First-principles data

Au1 Si1 Y1(10-10) (P6_3/mmc), terminated by Au (out of AuSi) over Si (out of AuSi) and 2 Y
functional: r2SCAN meta-GGA
outward relaxation of surface Au atoms relative to the slab center: -0.27 Å

Na4AgI5 (R-3m), (11-20) surface, 6.7 Å film
functional: r2SCAN-L
conduction band minimum below the vacuum level: 2.3 eV

Ag3 In1 Sc4 (R-3m)
functional: r2SCAN meta-GGA
absorption cross section per particle volume (C_abs/V) for a small sphere immersed in water, 400 to 700 nm: 23 μm²/μm³
absorption cross section per particle volume (C_abs/V) for a small sphere immersed in water, 700 to 1350 nm: 11 μm²/μm³

Al7 Sr8(111) (P2_13), terminated by 3 Sr over 3 Al and 3 Sr
functional: r2SCAN meta-GGA
work function: 2.9 eV

MnCoPtNi (Pmmm)
functional: MACE-MPA-0 (machine-learned potential)
min. optical phonon freq. at Γ (imag. as negative): 146.8 cm⁻¹

Pt9 Sn1 Ti2 (P4/mmm)
functional: r2SCAN meta-GGA
ρλ along the worst axis: 52.8 ×10⁻¹⁶ Ω m²

LuNi0.25Co0.75O3 (Pnma), random alloy
functional: r2SCAN+U
average sphere-integrated spin moment magnitude per Ni atom: 1.12 Bohr magnetons

B2 Co3 Gd1 (P6/mmm)
functional: r2SCAN meta-GGA
occupation n_5d per Gd atom: 2.3
gadolinium 5d band centre (filled states only, Fermi level at zero): -2.93 eV
occupation n_4f per Gd atom: 7.1
gadolinium 4f band centre (filled states only, Fermi level at zero): -4.37 eV
occupation n_3d per Co atom: 7.8
cobalt 3d band centre (filled states only, Fermi level at zero): -2.12 eV

Al2 Ca1 F2 O8 Si2 Sr1 (C2), under biaxial strain of -0.75% in the (010) plane
functional: DFT (PBEsol)
volume: 11 A^3/atom

Au2 Ga2 Hf1 Sc1 (P-6m2)
functional: r2SCAN meta-GGA
G-modulus: 57.8 GPa
Young's modulus (Y): 150 GPa
ν: 0.30
volumetric mass density: 11.5 g/cm3
bulk modulus: 122 GPa
universal elastic anisotropy (A_U): 0.29

Ag25 Bi3 O18 (P-3), F replacing O (F_O), Wyckoff 6g, x = 0.16, y = 0.46, z = 0.06, equilibrium with the decomposition phases
functional: r2SCAN with HSE06 band edges
remark: further charges may be stable
formation energy at the VBM for charge state +1: -0.28 eV

Sc4Bi2AsTe (P2/m)
functional: r2SCAN+rVV10
calculated band-gap energy: 0.0 eV